We ran HSE06 on Ba4BiAsO8 (Cmmm) (on the lattice of Ba4BiSbO8) and found that its calculated electronic band gap is 2.48 eV. When K3Ta2AsSe11 (Cc) is calculated with HSE06, corrected for spin-orbit coupling, the calculated electronic band gap is 2.02 eV. When InSb(P2O7)2 (Pna21) is calculated with HSE06, the calculated electronic band gap is 5.32 eV. When Ti3N4 (R-3m) is calculated with HSEsol, the calculated electronic band gap is 0.48 eV. Measurements on Ti3N4 (phase not stated) find an optical gap of 0.93 eV. When orthorhombic BiSr3As (Pmmn, #59) is calculated with HSE06, the calculated electronic band gap is 1.19 eV. When rhombohedral Y2N (R-3m, #166) is calculated with HSE06, the calculated electronic band gap is 0.00 eV. We ran rVV10 on trigonal Mo3Hf2N4 (P-3m1, #164) and found that its calculated electronic band gap is 0.00 eV. We ran r²SCAN+rVV10 on triclinic InHg2KBr8 (P-1, #2) and found that its calculated electronic band gap is 2.33 eV. We ran HSE06+D3 on orthorhombic SiTe (Pnma, #62) and found that its calculated electronic band gap is 0.30 eV. When SiTe (amorphous) is measured, the optical gap is 1.24 eV (mobility edge to mobility edge transition, pump-probe reflectivity). When Ba4LiZn (P4/mmm) is calculated with vdW-DF-cx, the calculated electronic band gap is 0.00 eV. We ran LDA on cubic PtMgZnSb (F-43m, #216) (keeping the LiMgPtSb lattice) and found that its calculated electronic band gap is 0.00 eV. When rhombohedral Cd2YKS4 (R3m, #160) is calculated with r²SCAN+rVV10, the calculated electronic band gap is 2.36 eV. When triclinic Pu2InBa3O9 (P1, #1) is calculated with r²SCAN+U, the calculated electronic band gap is 1.32 eV. We ran r2SCAN on cubic AgPt7 (Fm-3m, #225) and found that its calculated electronic band gap is 0.00 eV. We ran PBEsol on tetragonal Al2MnV (P4/mmm, #123) ((001) plane strained biaxially by +3%) and found that its calculated electronic band gap is 0.00 eV. We ran PBEsol on the tetragonal W3B2(1 0 1) surface (P4/mbm, #127) (slab thickness = 5.6 Å) and found that its calculated electronic band gap is 0.00 eV. When orthorhombic CrWB (Pnma, #62) is calculated with r2SCAN, the calculated electronic band gap is 0.00 eV. We ran r2SCAN on rhombohedral TlNaO2 (R-3m, #166) and found that its calculated electronic band gap is 1.06 eV. We ran HSE06 on tetragonal SnMgCs2Te4 (I-42m, #121) and found that its calculated electronic band gap is 1.84 eV. We ran HSE12s on trigonal ZrSn2S4Te2 (P-3m1, #164) (-2.25% [11-20] uniaxial strain) and found that its calculated electronic band gap is 0.00 eV. We ran r2SCAN on rhombohedral Mn2Zr (R-3m, #166) and found that its calculated electronic band gap is 0.00 eV. We ran HSE06 on rhombohedral MgLiTeI (R3m, #160) and found that its calculated electronic band gap is 3.62 eV. We ran r²SCAN+rVV10 on monoclinic Cr5FrTe8 (C2/m, #12) and found that its calculated electronic band gap is 0.00 eV. We ran DD-r²SCANH with spin-orbit coupling on monoclinic Ag2P3 (C2/m, #12) and found that its calculated electronic band gap is 0.98 eV.